Calculated properties

compound	space group	system	method	remark	result
CrWO4	Cmmm	-	r²SCAN+U	-	mean force-constant self-term for Cr 334 N/m; mean force-constant self-term for W 524 N/m; mean force-constant self-term for O 253 N/m
orthorhombic Sb2Se3	Pnma	F on Se's site, site 4c at 0.24 0.25 0.23, in the growth that favours it most	r²SCAN+rVV10 with HSE06 band edges	The perfect crystal gains by a distortion that a defect or a carrier set off in another calculation, so it is probably unstable at 0 K, and these numbers are for the undistorted form	energy of formation for net charge +1 with the electron chemical potential at the VBM 0.30 eV; energy of formation for net charge 0 with the electron chemical potential at the VBM 1.05 eV; energy of formation for net charge -1 with the electron chemical potential at the VBM 1.40 eV
Mg2AgAlSe4	I-42m	under biaxial strain of +0.8% in the (001) plane	DFT (PBEsol)	without LO-TO splitting	highest-frequency Γ mode without LO–TO splitting 346 1/cm
Ba3YScS6	R-3c	free holes	r²SCAN + SOC	-	Seebeck coefficient α for a doping density of 1e+18/cm³ at 300 K 664 uV/K; Seebeck coefficient α for a doping density of 1e+19/cm³ at 300 K 467 uV/K; Seebeck coefficient α for a doping density of 1e+20/cm³ at 300 K 280 uV/K; Seebeck coefficient α for a doping density of 1e+21/cm³ at 300 K 128 uV/K
CaCu5-type YCu5	-	-	r2SCAN meta-GGA	-	mean Bader effective charge QB of Y 1.75 e; mean Bader effective charge QB of Cu -0.35 e
Pb3Se2Br2	C2/m	-	r²SCAN+rVV10	-	nearest-neighbour Pb–Se distance 2.90 Å; nearest-neighbour Pb–Br distance 3.03 Å
La2MnO2Se2	Cmc21	-	r2SCAN meta-GGA	-	maximum integrated spin magnetization within an atomic sphere 4.23 μB; average spin splitting in the highest 1 eV of occupied states 0.006 eV; mean spin-splitting energy over the first 1 eV of the unoccupied bands 0.004 eV; ΔE (lowest non-altermagnetic order minus lowest altermagnetic order) 0.0 meV per magnetic atom
Ca2Pd5Cu2In	P4/mbm	single aluminum impurity atom	r2SCAN meta-GGA	it replaces Cu; with a chemical potential of -0.03 eV for the replaced atom	heat of solution ΔH_sol from the pure element -1.14 eV
Sr2Ca2Bi2O	I4/mmm	-	r²SCAN+rVV10	-	zz component of the Sr electric-field-gradient tensor in its principal axis system -0.36 ×10²¹ V/m²; Sr-site field-gradient asymmetry parameter 0.00; magnitude of the Sr quadrupole coupling constant 2.64 MHz; highest nuclear quadrupole resonance frequency of strontium 0.441 MHz; zz component of the Ca electric-field-gradient tensor in its principal axis system -4.01 ×10²¹ V/m²; Ca-site field-gradient asymmetry parameter 0.08
C13H6O4S5	Cm	-	r²SCAN+rVV10	-	number of 3p electrons per sulfur atom in filled states 3.8; occupied S 3p band center relative to the valence band maximum -3.47 eV
LiKHgTe	F-43m	-	r2SCAN meta-GGA	-	ΔHf -0.74 eV/atom
Ti4AlGeN2	P-6m2	-	PBEsol+DMFT	-	maximum dynamically screened moment of a d shell in the paramagnetic state 0.070 μB; largest instantaneous d-electron local moment 1.560 μB; quasiparticle mass enhancement 1/Z 1.167